Calculated properties

| crystal | symmetry | system | theory | remark | result |
|---|---|---|---|---|---|
| CoMnZn | I4mm | - | DFT (r2SCAN) | metallic, and in good metals electrons carry most of the heat | bulk/shear modulus ratio 1.78; speed of sound (longitudinal) 5.36 km s⁻¹; transverse sound velocity 3.04 km s⁻¹; mean sound speed 3.38 km s⁻¹; θ<sub>D</sub> 433 K; glass limit of κ<sub>lat</sub> 1.2 W m-1 K-1 |
| amorphous Ge<sub>0.27</sub>Sb<sub>0.33</sub>Te<sub>0.4</sub> | - | - | r2SCAN+rVV10 | a learned potential made the glass | harmonic lattice specific heat C<sub>V</sub> at 100 K 0.179 J/(g K); harmonic lattice specific heat C<sub>V</sub> at 150 K 0.201 J/(g K); harmonic lattice specific heat C<sub>V</sub> at 200 K 0.211 J/(g K); harmonic lattice specific heat C<sub>V</sub> at 250 K 0.216 J/(g K); harmonic lattice specific heat C<sub>V</sub> at 300 K 0.218 J/(g K); harmonic lattice specific heat C<sub>V</sub> at 400 K 0.221 J/(g K) |
| Br<sub>6</sub>K<sub>3</sub>Sb | P2<sub>1</sub>/c | - | hybrid DFT (HSE06) | - | calculated band-gap energy 3.80 eV |
| Pd<sub>12</sub>Pt<sub>3</sub>Zn | P4/mmm | - | DFT (r2SCAN) | - | volume per atom 14.9 A^3/atom |
| Al<sub>2</sub>CaSe<sub>4</sub> | Cccm | holes in the valence band | HSE06+SOC | - | peak τ-scaled power factor σS²/τ at 300 K 15 ×10¹⁰ W/(m K² s); peak τ-scaled power factor σS²/τ at 600 K 33 ×10¹⁰ W/(m K² s); peak τ-scaled power factor σS²/τ at 900 K 47 ×10¹⁰ W/(m K² s) |
| AmCu<sub>3</sub>Te<sub>3</sub> | R-3 | - | DFT (r2SCAN) | - | mean atoms-in-molecules (AIM) charge on Cu 0.23 e; mean atoms-in-molecules (AIM) charge on Am 1.37 e; mean atoms-in-molecules (AIM) charge on Te -0.69 e |
| Sc3Rh2PdGa3 | P-62m | - | DFT (r2SCAN) | - | real permittivity ε′ at 633 nm 2.5; ε″(633 nm) 17 |
| FeO<sub>6</sub>PtSr<sub>2</sub> | P2<sub>1</sub>/c | calculated at 300 K | r2SCAN+U | - | wavenumber below which vibrational modes carry 50% of the heat current 60 cm^-1; wavenumber below which vibrational modes carry 90% of the heat current 185 cm^-1 |